{"compound": "NbGe2", "space_group": "P6222", "system": "(22-43) surface", "method": "r2SCAN", "surface energy [J/m2]": 1.59}
{"compound": "hematophanite-type Pb4Fe3O8Br", "method": "r2SCAN", "Neel temperature [K]": 582, "mean field temperature [K]": 1030, "Curie Weiss temperature [K]": -1040, "magnon bandwidth [meV]": 123, "fastest magnon speed [km/s]": 39, "slowest magnon speed [km/s]": 6.2}
{"compound": "RbAu(SO4)2", "space_group": "P-1, No. 2", "system": "conduction-band electrons", "method": "HSE06 + SOC", "remark": "The electrons are so heavy that they may hop rather than move in bands, which the calculation assumes", "Seebeck coefficient at 600 K (doping 1e+18 per cm³) [μV/K]": -811, "Seebeck coefficient at 600 K (doping 1e+19 per cm³) [μV/K]": -613, "Seebeck coefficient at 600 K (doping 1e+20 per cm³) [μV/K]": -414, "Seebeck coefficient at 600 K (doping 1e+21 per cm³) [μV/K]": -210}
{"compound": "ScZrFeCo intermetallic", "space_group": "F-43m, No. 216", "method": "r2SCAN", "colour CIELAB (L*)": 76, "colour CIELAB (a*)": 5, "colour CIELAB (b*)": 1, "colour CIELAB (C*)": 5}